Calculated properties

- Ge4SeTe3 (Pm), +0.8% uniaxial strain along [100]: r2SCAN+rVV10 energy relative to the unstrained cell 8.894 meV/atom, uniaxial stress, positive in tension 0.689 GPa
- B4N2PAs (R3m), uniaxial strain ε = -0.5% along [0001]: DFT-r2SCAN energy relative to the unstrained cell 0.418 meV/atom, uniaxial stress, positive in tension -2.915 GPa
- Sr3Ti2ZrO9 (P-3m1), (0001) in-plane biaxial strain of -2.4%: rigid-ion Morse (force field) energy relative to the unstrained cell 16.45 meV/atom, mean in-plane stress, positive in tension -8.884 GPa
- Sc3N2 (P-3m1), (0001) in-plane biaxial strain of +0.5%: PET-OMat-S (machine-learned potential) energy relative to the unstrained cell 0.719 meV/atom, mean in-plane stress, positive in tension 1.611 GPa
- PtZn7 (Fm-3m), +1.5% biaxial strain in the (110) plane: vdW-DF3-opt2 (remark: doubtful: the k-mesh, or the interpolation on it, may be too coarse) energy relative to the unstrained cell 1.668 meV/atom, mean in-plane stress, positive in tension 2.372 GPa
- TaVSi6C8 (Pm), uniaxial strain ε = -3% along [100]: MACE-MPA-0 (machine-learned potential) energy relative to the unstrained cell 9.328 meV/atom, uniaxial stress, positive in tension -8.796 GPa
- Ga4TeS3 (P3m1), (0001) in-plane biaxial strain of -0.75%: r2SCAN+rVV10 energy relative to the unstrained cell 1.196 meV/atom, mean in-plane stress, positive in tension -1.074 GPa
- NiCuAl4 (P3m1), -1% biaxial strain in the (10-10) plane: EAM (force field) energy relative to the unstrained cell 1.228 meV/atom, mean in-plane stress, positive in tension -1.312 GPa